Calculated properties

Calculations on NbP (I41md) (at 600 K) with r2SCAN (remark: metallic, and in good metals electrons carry most of the heat; the lattice part leaves out scattering by electrons, so may be too high) yield a lattice thermal conductivity (a) of 26 W/(m K), a lattice thermal conductivity (b) of 26 W/(m K) and a lattice thermal conductivity (c) of 18 W/(m K).

With r2SCAN, we obtain for SrCaGe (Pnma) (300 K) a lattice thermal conductivity of 1.8 W/(m K), an isotopically pure lattice thermal conductivity of 1.9 W/(m K), a lattice thermal conductivity in 100 nm grains of 1.4 W/(m K), a lattice thermal diffusivity of 1.4 mm²/s, an isochoric heat capacity of 1.31 MJ/(m³ K) and a heat capacity weighted anharmonic linewidth percent of frequency of 1.5.

Calculations on Al5As2PSe3 (Pmm2) (600 K) with r2SCAN yield a lattice thermal conductivity of 6.3 W/(m K), an isotopically pure lattice thermal conductivity of 6.4 W/(m K), a lattice thermal conductivity in 100 nm grains of 3.9 W/(m K), a lattice thermal diffusivity of 3.7 mm²/s, an isochoric heat capacity of 1.70 MJ/(m³ K) and a heat capacity weighted anharmonic linewidth percent of frequency of 1.4.

Calculations on Sr2Cu2ZrS5 (C2/m) (300 K) with r2SCAN yield a lattice thermal conductivity of 1.9 W/(m K), an isotopically pure lattice thermal conductivity of 1.9 W/(m K), a lattice thermal conductivity in 100 nm grains of 1.5 W/(m K), a lattice thermal diffusivity of 1.0 mm²/s, an isochoric heat capacity of 1.86 MJ/(m³ K) and a heat capacity weighted anharmonic linewidth percent of frequency of 4.1.

Calculations on Ba2TiSe4 (P2_1/m) (300 K) with r²SCAN+rVV10 yield a lattice thermal conductivity (a) of 0.76 W/(m K), a lattice thermal conductivity (b) of 0.79 W/(m K) and a lattice thermal conductivity (c) of 0.96 W/(m K).

Calculations on Y2Te3 (C2/m) (600 K) with r²SCAN+rVV10 yield a lattice thermal conductivity (a) of 1.8 W/(m K), a lattice thermal conductivity (b) of 1.6 W/(m K) and a lattice thermal conductivity (c) of 1.5 W/(m K).

Calculations on CdS (R3m) (300 K) with r²SCAN+rVV10 yield a lattice thermal conductivity (a) of 8.9 W/(m K), a lattice thermal conductivity (b) of 8.9 W/(m K) and a lattice thermal conductivity (c) of 9.0 W/(m K). Experiment gives CdS (greenockite, P63mc) a thermal conductivity of 14 W/(m K) (in the basal plane). Experiment gives CdS (phase not stated) a thermal conductivity of 0.2 W/(cm K) (along c, 300 K, lattice part).

With r2SCAN, we obtain for Fe3Ga4 (C2/m) (600 K) (remark: metallic, and in good metals electrons carry most of the heat; the lattice part leaves out scattering by electrons, so may be too high) a lattice thermal conductivity (a) of 1.4 W/(m K), a lattice thermal conductivity (b) of 1.2 W/(m K) and a lattice thermal conductivity (c) of 1.4 W/(m K).

With r²SCAN+U, we obtain for NiPtO4 (Cmmm) (600 K) a lattice thermal conductivity of 21 W/(m K), an isotopically pure lattice thermal conductivity of 21 W/(m K), a lattice thermal conductivity in 100 nm grains of 14 W/(m K), a lattice thermal diffusivity of 5.8 mm²/s, an isochoric heat capacity of 3.62 MJ/(m³ K) and a heat capacity weighted anharmonic linewidth percent of frequency of 1.4.

With r2SCAN, we obtain for matlockite-type SrBrF (P4/nmm) (300 K) a lattice thermal conductivity (a) of 3.5 W/(m K), a lattice thermal conductivity (b) of 3.5 W/(m K) and a lattice thermal conductivity (c) of 1.8 W/(m K).

With r²SCAN+rVV10, we obtain for Pd2SnO6 (C2/m) (600 K) a lattice thermal conductivity of 22 W/(m K), an isotopically pure lattice thermal conductivity of 23 W/(m K), a lattice thermal conductivity in 100 nm grains of 15 W/(m K), a lattice thermal diffusivity of 6.9 mm²/s, an isochoric heat capacity of 3.22 MJ/(m³ K) and a heat capacity weighted anharmonic linewidth percent of frequency of 1.2.

With r²SCAN+rVV10, we obtain for Rb2SiAs2 (Ibam) (600 K) a lattice thermal conductivity of 0.75 W/(m K), an isotopically pure lattice thermal conductivity of 0.76 W/(m K), a lattice thermal conductivity in 100 nm grains of 0.66 W/(m K), a lattice thermal diffusivity of 0.58 mm²/s, an isochoric heat capacity of 1.29 MJ/(m³ K) and a heat capacity weighted anharmonic linewidth percent of frequency of 5.9.

Calculations on CuInSnSe4 (I-4) (600 K) with r²SCAN+rVV10 yield a lattice thermal conductivity of 1.8 W/(m K), an isotopically pure lattice thermal conductivity of 1.8 W/(m K), a lattice thermal conductivity in 100 nm grains of 1.2 W/(m K), a lattice thermal diffusivity of 1.1 mm²/s, an isochoric heat capacity of 1.56 MJ/(m³ K) and a heat capacity weighted anharmonic linewidth percent of frequency of 3.8.

Calculations on SrCuScS3 (Cmcm) (at 600 K) with r2SCAN yield a lattice thermal conductivity (a) of 2.1 W/(m K), a lattice thermal conductivity (b) of 1.1 W/(m K) and a lattice thermal conductivity (c) of 1.2 W/(m K).

Calculations on hexagonal ZnIn2S4 (P-3m1) (at 300 K) with r²SCAN+rVV10 yield a lattice thermal conductivity of 4.0 W/(m K), an isotopically pure lattice thermal conductivity of 4.1 W/(m K), a lattice thermal conductivity in 100 nm grains of 2.8 W/(m K), a lattice thermal diffusivity of 2.5 mm²/s, an isochoric heat capacity of 1.64 MJ/(m³ K) and a heat capacity weighted anharmonic linewidth percent of frequency of 6.5.

Calculations on RbLiCe2S4 (Cmcm) (600 K) with r²SCAN+rVV10 yield a lattice thermal conductivity (a) of 1.8 W/(m K), a lattice thermal conductivity (b) of 1.0 W/(m K) and a lattice thermal conductivity (c) of 1.1 W/(m K).

Calculations on κ-Zr9Mo4O3 (600 K) with r2SCAN (remark: metallic, and in good metals electrons carry most of the heat; the lattice part leaves out scattering by electrons, so may be too high) yield a lattice thermal conductivity of 4.9 W/(m K), an isotopically pure lattice thermal conductivity of 5.1 W/(m K), a lattice thermal conductivity in 100 nm grains of 3.5 W/(m K), a lattice thermal diffusivity of 2.1 mm²/s, an isochoric heat capacity of 2.34 MJ/(m³ K) and a heat capacity weighted anharmonic linewidth percent of frequency of 1.8.

With r2SCAN, we obtain for BiCuSnS4 (Imma) (300 K) a lattice thermal conductivity (a) of 1.6 W/(m K), a lattice thermal conductivity (b) of 1.6 W/(m K) and a lattice thermal conductivity (c) of 1.6 W/(m K).

Calculations on Ce2CdO2Se2 (P4_2/nmc) (300 K) with r2SCAN yield a lattice thermal conductivity of 4.2 W/(m K), an isotopically pure lattice thermal conductivity of 4.3 W/(m K), a lattice thermal conductivity in 100 nm grains of 3.1 W/(m K), a lattice thermal diffusivity of 2.4 mm²/s, an isochoric heat capacity of 1.75 MJ/(m³ K) and a heat capacity weighted anharmonic linewidth percent of frequency of 2.3.

With r2SCAN, we obtain for δ-NbNi3 (600 K) (remark: metallic, and in good metals electrons carry most of the heat; by r2SCAN, their part is 30 W/(m K) at 300 K; the lattice part leaves out scattering by electrons, so may be too high) a lattice thermal conductivity of 6.9 W/(m K), an isotopically pure lattice thermal conductivity of 7.1 W/(m K), a lattice thermal conductivity in 100 nm grains of 5.9 W/(m K), a lattice thermal diffusivity of 2.0 mm²/s, an isochoric heat capacity of 3.38 MJ/(m³ K) and a heat capacity weighted anharmonic linewidth percent of frequency of 1.4.

Calculations on BaTi6O13 (P-1) (at 300 K) with r2SCAN yield a lattice thermal conductivity (a) of 2.4 W/(m K), a lattice thermal conductivity (b) of 2.4 W/(m K) and a lattice thermal conductivity (c) of 2.2 W/(m K).

Calculations on ordered Ba0.2Ca0.8Se (C2/m) (600 K) with r²SCAN+rVV10 yield a lattice thermal conductivity (a) of 2.0 W/(m K), a lattice thermal conductivity (b) of 2.6 W/(m K) and a lattice thermal conductivity (c) of 2.0 W/(m K).

With r2SCAN, we obtain for SrGeO3 (P2_12_12_1) (300 K) a lattice thermal conductivity of 1.9 W/(m K), an isotopically pure lattice thermal conductivity of 1.9 W/(m K), a lattice thermal conductivity in 100 nm grains of 1.5 W/(m K), a lattice thermal diffusivity of 0.87 mm²/s, an isochoric heat capacity of 2.13 MJ/(m³ K) and a heat capacity weighted anharmonic linewidth percent of frequency of 4.1.

Calculations on SrNiSi2O6 (C2/c) (300 K) with r²SCAN+U yield a lattice thermal conductivity (a) of 6.0 W/(m K), a lattice thermal conductivity (b) of 4.7 W/(m K) and a lattice thermal conductivity (c) of 7.6 W/(m K).

With r2SCAN, we obtain for Sr11Ir4O24 (I4_1/a) (300 K) a lattice thermal conductivity (a) of 1.1 W/(m K), a lattice thermal conductivity (b) of 1.1 W/(m K) and a lattice thermal conductivity (c) of 0.98 W/(m K).

Calculations on NbVO4 (P2/c) (600 K) with r²SCAN+U yield a lattice thermal conductivity of 5.3 W/(m K), an isotopically pure lattice thermal conductivity of 5.3 W/(m K), a lattice thermal conductivity in 100 nm grains of 4.3 W/(m K), a lattice thermal diffusivity of 1.5 mm²/s, an isochoric heat capacity of 3.49 MJ/(m³ K) and a heat capacity weighted anharmonic linewidth percent of frequency of 3.9.

With r2SCAN, we obtain for Eu2MgSi2O7 (P-421m) (at 600 K) a lattice thermal conductivity of 1.4 W/(m K), an isotopically pure lattice thermal conductivity of 1.4 W/(m K), a lattice thermal conductivity in 100 nm grains of 1.2 W/(m K), a lattice thermal diffusivity of 0.50 mm²/s, an isochoric heat capacity of 2.69 MJ/(m³ K) and a heat capacity weighted anharmonic linewidth percent of frequency of 7.1.

With r²SCAN+U, we obtain for Ni2NbBO6 (Pnma) (300 K) a lattice thermal conductivity (a) of 9.4 W/(m K), a lattice thermal conductivity (b) of 8.9 W/(m K) and a lattice thermal conductivity (c) of 10 W/(m K).

Calculations on LaY7O12 (C2/c) (at 300 K) with r2SCAN yield a lattice thermal conductivity of 7.9 W/(m K), an isotopically pure lattice thermal conductivity of 7.9 W/(m K), a lattice thermal conductivity in 100 nm grains of 4.3 W/(m K), a lattice thermal diffusivity of 3.6 mm²/s, an isochoric heat capacity of 2.21 MJ/(m³ K) and a heat capacity weighted anharmonic linewidth percent of frequency of 1.5.

Calculations on BaAlF5 (P212121) (at 300 K) with r2SCAN yield a lattice thermal conductivity (a) of 1.9 W/(m K), a lattice thermal conductivity (b) of 1.5 W/(m K) and a lattice thermal conductivity (c) of 1.4 W/(m K).

With r2SCAN, we obtain for Ca3C3Se (P1) (300 K) a lattice thermal conductivity (a) of 3.0 W/(m K), a lattice thermal conductivity (b) of 2.8 W/(m K) and a lattice thermal conductivity (c) of 3.1 W/(m K).

Calculations on Sr3MgGeN4 (Pnna) (600 K) with r2SCAN yield a lattice thermal conductivity (a) of 2.1 W/(m K), a lattice thermal conductivity (b) of 2.3 W/(m K) and a lattice thermal conductivity (c) of 1.7 W/(m K).